DFT results

Formula, Symmetry, Method, Result
Pd15Ga4Bi, "P4/mmm, #123", r²SCAN, nearest-neighbour Pd–Ga distance 2.71 Å; d_NN(Pd–Pd) 2.73 Å; nearest-neighbour Pd–Bi distance 2.80 Å
CsGeI3, "C2/m, #12", r²SCAN+rVV10, nearest-neighbour Ge–I distance 2.99 Å; nearest-neighbour Cs–I distance 4.10 Å
Sc6NiSe2, "P-62m, #189", r²SCAN, nearest-neighbour Sc–Ni distance 2.59 Å; nearest-neighbour Sc–Se distance 2.87 Å
Sc4Fe2In5, "P2/m, #10", r²SCAN, d_NN(Fe–Fe) 2.31 Å; nearest-neighbour Sc–Fe distance 2.71 Å; nearest-neighbour Fe–In distance 2.86 Å; d_NN(In–In) 3.00 Å
Ge64O, "P-43m, #215", r²SCAN, nearest-neighbour Ge–O distance 2.16 Å; d_NN(Ge–Ge) 2.44 Å
Rh5Zn6Ga, Immm, r²SCAN, nearest-neighbour Rh–Zn distance 2.50 Å; nearest-neighbour Zn–Ga distance 2.71 Å
SrPdCd2, Cmcm, r²SCAN, nearest-neighbour Pd–Cd distance 2.83 Å; nearest-neighbour Sr–Pd distance 3.03 Å
Li2NiCo(PO4)2, "P21/m, #11", r²SCAN+U, nearest-neighbour P–O distance 1.52 Å; nearest-neighbour Ni–O distance 2.03 Å; nearest-neighbour Co–O distance 2.05 Å; nearest-neighbour Li–O distance 2.07 Å
ScCoSn2, Cmcm, r²SCAN, nearest-neighbour Co–Sn distance 2.62 Å; nearest-neighbour Sc–Co distance 2.80 Å
Na2ScOsO6, "C2/m, #12", r²SCAN, nearest-neighbour Os–O distance 1.87 Å; nearest-neighbour Sc–O distance 2.07 Å; nearest-neighbour Na–O distance 2.37 Å
YMnS3, Pnma, r²SCAN, nearest-neighbour Mn–S distance 2.37 Å; nearest-neighbour Y–S distance 2.73 Å
Li3UV2S6, "C2/m, #12", r²SCAN, nearest-neighbour V–S distance 2.51 Å; nearest-neighbour Li–S distance 2.55 Å; nearest-neighbour U–S distance 2.65 Å
Co2NiSi, "P4/mmm, #123", r²SCAN, d_NN(Co–Co) 2.42 Å; nearest-neighbour Ni–Si distance 2.42 Å
BaCa(SO4)2, P-3m1, r²SCAN, nearest-neighbour S–O distance 1.48 Å; nearest-neighbour Ca–O distance 2.31 Å; nearest-neighbour Ba–O distance 2.85 Å
ScGa2Al, "P4/mmm, #123", r²SCAN, nearest-neighbour Ga–Al distance 2.87 Å; nearest-neighbour Sc–Ga distance 2.87 Å
C8H5NiS3Se2, "P21, #4", r²SCAN+rVV10, nearest-neighbour C–H distance 1.08 Å; d_NN(C–C) 1.36 Å; nearest-neighbour C–S distance 1.66 Å; nearest-neighbour C–Se distance 1.87 Å; nearest-neighbour Ni–C distance 2.07 Å
BiSb3Se6, "P21/m, #11", r²SCAN+rVV10, nearest-neighbour Sb–Se distance 2.59 Å; nearest-neighbour Bi–Se distance 2.82 Å
ScCo, "Cmcm, #63", r²SCAN, d_NN(Co–Co) 2.19 Å; nearest-neighbour Sc–Co distance 2.75 Å
Li3Ce2US6, "C2/m, #12", r²SCAN, nearest-neighbour Li–S distance 2.75 Å; nearest-neighbour U–S distance 2.81 Å; nearest-neighbour Ce–S distance 2.85 Å
Sc4Ru2Cu, "R-3m, #166", r²SCAN, nearest-neighbour Sc–Ru distance 2.71 Å; nearest-neighbour Sc–Cu distance 2.79 Å
La2CuGe3, "P-6m2, #187", r²SCAN, nearest-neighbour Cu–Ge distance 2.49 Å; d_NN(Ge–Ge) 2.49 Å; nearest-neighbour La–Ge distance 3.23 Å
InVSe2, "Cm, #8", r²SCAN+rVV10, nearest-neighbour V–Se distance 2.48 Å; nearest-neighbour In–Se distance 2.79 Å
KTl2IrBr8, "P2/m, #10", r²SCAN+rVV10, nearest-neighbour Ir–Br distance 2.46 Å; nearest-neighbour Tl–Br distance 2.97 Å; nearest-neighbour K–Br distance 3.31 Å
Sr8In2Sn, Immm, r²SCAN, d_NN(Sr–Sr) 3.49 Å; nearest-neighbour Sr–In distance 3.50 Å; nearest-neighbour Sr–Sn distance 3.68 Å
Hg3BeTe4, "I-42m, #121", r²SCAN+rVV10, nearest-neighbour Be–Te distance 2.45 Å; nearest-neighbour Hg–Te distance 2.81 Å
Na2PuS3, "C2/m, #12", r²SCAN, nearest-neighbour Pu–S distance 2.69 Å; nearest-neighbour Na–S distance 2.80 Å
RbSrPS4, P21/m, r²SCAN+rVV10, nearest-neighbour P–S distance 2.03 Å; nearest-neighbour Sr–S distance 2.97 Å; nearest-neighbour Rb–S distance 3.41 Å
Ra4Pd, P2/m, r²SCAN+rVV10, nearest-neighbour Ra–Pd distance 3.18 Å
HfGeSe, "P4/nmm, #129", r²SCAN, d_NN(Ge–Ge) 2.62 Å; nearest-neighbour Hf–Se distance 2.80 Å
La2Cu3AuAl4, "P-4m2, #115", r²SCAN, nearest-neighbour Cu–Al distance 2.49 Å; nearest-neighbour Au–Al distance 2.56 Å; nearest-neighbour La–Al distance 3.29 Å
AuIr5S8, "F-43m, #216", r²SCAN, nearest-neighbour Ir–S distance 2.33 Å; nearest-neighbour Au–S distance 2.41 Å
YPSe4, "P-1, #2", r²SCAN+rVV10, nearest-neighbour P–Se distance 2.16 Å; nearest-neighbour Y–Se distance 2.84 Å